Computed values

At the SCAN level, PtHf₂S₆ [R3̄] shows a CBM effective mass of 1.10 m_e.
At the r2SCAN level, ZrLi₃NaSe₄ [P4̄3m] shows a CBM effective mass of 1.11 m_e.